DFT results

r2SCAN+U+rVV10 predicts that elpasolite cesium sodium iron chloride (at 300 K) has a median free path (heat carriers) of 11 nm, a median speed (heat carriers) of 1.8 km/s and a median lifetime (heat carriers) of 5.9 ps.
r²SCAN gives CuAu-ordered copper aluminium disulphide (at 300 K) a median free path (heat carriers) of 190 nm, a median speed (heat carriers) of 3.1 km/s and a median lifetime (heat carriers) of 43 ps.
r²SCAN predicts that GaAl2As3 (gallium aluminum arsenide) in Cc (at 600 K) has a median free path (heat carriers) of 190 nm, a median speed (heat carriers) of 3.0 km/s and a median lifetime (heat carriers) of 56 ps.
r²SCAN predicts that MgZn7Se8 in F-43m (at 600 K) has a median free path (heat carriers) of 61 nm, a median speed (heat carriers) of 2.0 km/s and a median lifetime (heat carriers) of 24 ps.
r²SCAN predicts that Si3As4 in P-43m (at 600 K) has a median free path (heat carriers) of 44 nm, a median speed (heat carriers) of 2.5 km/s and a median lifetime (heat carriers) of 15 ps.
r²SCAN predicts that Zr2Pd2GaBi intermetallic in I-42d (at 600 K) has a median free path (heat carriers) of 42 nm, a median speed (heat carriers) of 2.3 km/s and a median lifetime (heat carriers) of 13 ps.
r²SCAN predicts that B11 TiCu (at 600 K) has a median free path (heat carriers) of 7.5 nm, a median speed (heat carriers) of 2.7 km/s and a median lifetime (heat carriers) of 2.6 ps.
r2SCAN+rVV10 gives ZnBeTe2 (zinc beryllium telluride) in Cm (at 300 K) a median free path (heat carriers) of 180 nm, a median speed (heat carriers) of 2.1 km/s and a median lifetime (heat carriers) of 79 ps.